Q: What does r2SCAN meta-GGA give for Cu10HfLa in Pmmm, no. 47?
A: The real relative permittivity (n² − k²) at 633 nm is -5.7 and the dielectric loss factor ε″ at 633 nm wavelength is 12.

Task: estimate the r2SCAN meta-GGA result for Zn2Au3Sc in P-3m1, no. 164.
Answer: real relative permittivity (n² − k²) at 633 nm -12 and dielectric loss factor ε″ at 633 nm wavelength 13

Task: estimate the r2SCAN meta-GGA result for AlPtSm in Pnma, no. 62.
Answer: real relative permittivity (n² − k²) at 633 nm -2.1 and dielectric loss factor ε″ at 633 nm wavelength 15

Task: estimate the r2SCAN meta-GGA result for RhNiYGe2 in P4/nmm, no. 129.
Answer: real relative permittivity (n² − k²) at 633 nm -1.3 and dielectric loss factor ε″ at 633 nm wavelength 15

Task: estimate the r2SCAN meta-GGA result for AlGa2MgBa in I-4m2, no. 119.
Answer: real relative permittivity (n² − k²) at 633 nm 1.9 and dielectric loss factor ε″ at 633 nm wavelength 23

Task: estimate the r2SCAN+rVV10 result for Al3Te4 in R-3m, no. 166.
Answer: real relative permittivity (n² − k²) at 633 nm 9.5 and dielectric loss factor ε″ at 633 nm wavelength 3.9

Task: estimate the r2SCAN meta-GGA result for Sn2Ag6Mg in P4_2/mnm, no. 136.
Answer: real relative permittivity (n² − k²) at 633 nm -15 and dielectric loss factor ε″ at 633 nm wavelength 19

Q: What does r2SCAN meta-GGA give for InHf2P in R3m, no. 160?
A: The real relative permittivity (n² − k²) at 633 nm is 5.3 and the dielectric loss factor ε″ at 633 nm wavelength is 19.

Q: What does r2SCAN meta-GGA give for Pd5Mg2 in C2/c, no. 15?
A: The real relative permittivity (n² − k²) at 633 nm is -7.4 and the dielectric loss factor ε″ at 633 nm wavelength is 20.

Q: What does r2SCAN meta-GGA give for Pt4Ho3 in R-3, no. 148?
A: The real relative permittivity (n² − k²) at 633 nm is -0.68 and the dielectric loss factor ε″ at 633 nm wavelength is 21.

Q: What does r2SCAN meta-GGA give for Mn4GaAlC2 in P-6m2?
A: The real relative permittivity (n² − k²) at 633 nm is 11 and the dielectric loss factor ε″ at 633 nm wavelength is 25.

Task: estimate the r2SCAN meta-GGA result for Cu2CaGe in P6_3/mmc, no. 194.
Answer: real relative permittivity (n² − k²) at 633 nm -6.0 and dielectric loss factor ε″ at 633 nm wavelength 13